Q: What does PBEsol give for Fe3PdTe8 (C2/m)?
A: The volume of the unit cell is 539.0 Å³ and the number of formula units Z is 2.

Task: estimate the r2SCAN result for rhombohedral GaSc3N4 (No. 166).
Answer: volume of the conventional unit cell (hexagonal axes) 262.7 Å³ and number of atoms in the cell 24

Task: estimate the PET-OMAD-S (machine-learned potential) result for hexagonal In (No. 191).
Answer: volume of the unit cell (3 atoms) 77.14 Å³

Q: What does PBEsol give for cubic PaSb (No. 225)?
A: The cell volume (Z = 4) is 225.8 Å³.

Q: What does LDA give for Y4Sb3 (R-3m)?
A: The unit-cell volume (hexagonal axes, 21 atoms) is 596.8 Å³.

Task: estimate the PBEsol result for hexagonal LaBr3 (P63/m).
Answer: cell volume 241.8 Å³, number of formula units Z 2 and volume per atom 30.22 Å³

Q: What does PBEsol give for monoclinic CoPtAl2 (No. 4)?
A: The cell volume V is 105.8 Å³ and the number of formula units Z is 2.

Task: estimate the r2SCAN result for Pd4Cu3In (P4/mmm).
Answer: unit cell volume (Z = 1) 113.6 Å³

Task: estimate the r2SCAN result for Pt4GaSi3 (Pm).
Answer: unit cell volume (8 atoms) 121.8 Å³

Task: estimate the r2SCAN+SOC result for cubic V3Si.
Answer: conventional cell volume 102.3 Å³ and number of formula units Z 2

Q: What does SevenNet-l3i5 (machine-learned potential) give for tetragonal Hg3Al (No. 139) (remark: doubtful: it relaxed to a cell whose proportions differ from the given one's by over 8%)?
A: The cell volume V is 191.7 Å³ and the number of formula units Z is 2.

Task: estimate the PBEsol result for monoclinic SnGeSi10 (No. 6).
Answer: unit cell volume (Z = 1) 255.3 Å³

Task: estimate the PET-OMat-S (machine-learned potential) result for tetragonal Cr2IrRh (No. 123).
Answer: cell volume 51.96 Å³ and number of atoms in the cell 4

Q: What does HSE06 give for tetragonal NaAcPb2S4 (No. 119)?
A: The unit-cell volume (16 atoms) is 426.6 Å³.

Task: estimate the r2SCAN result for tetragonal SrY2Ge2 (No. 127).
Answer: unit-cell volume (10 atoms) 263.5 Å³ and volume per atom 26.35 Å³

Task: estimate the r2SCAN+D3(BJ)-ATM result for V4InZnC2 (P-6m2).
Answer: conventional cell volume 99.20 Å³ and number of formula units Z 1

Q: What does r2SCAN+D3(BJ) give for orthorhombic YBO2S (No. 36)?
A: The conventional cell volume (Z = 4) is 364.9 Å³.

Task: estimate the PET-OMat-S (machine-learned potential) result for monoclinic IrCo4Ni (No. 5).
Answer: volume of the conventional unit cell (Z = 2) 138.9 Å³

Q: What does MACE-MPA-0 (machine-learned potential) give for La2Au4Zn3Cd (C222)?
A: The unit cell volume is 437.1 Å³ and the number of formula units Z is 2.

Task: estimate the r2SCAN result for monoclinic YSc3AlGaN6 (No. 5).
Answer: conventional cell volume 272.5 Å³ and number of formula units Z 2

Task: estimate the r2SCAN result for orthorhombic Ta3Co5 (No. 65).
Answer: volume of the unit cell (16 atoms) 206.6 Å³

Q: What does PBE give for orthorhombic GdPt2AgZn2 (No. 44)?
A: The cell volume (Z = 2) is 211.6 Å³.

Q: What does MACE-MPA-0+D3(BJ) (machine-learned potential) give for cubic BN (No. 216)?
A: The unit-cell volume is 47.24 Å³ and the number of formula units Z is 4.

Q: What does RPBE give for cubic perovskite BaMoO3?
A: The unit-cell volume (Z = 1) is 68.59 Å³.